Computed values

Mg5Pd3ScZn3 in Imm2 | r2SCAN | mean bond length at the Mg site for 8-fold coordination: 2.790 Å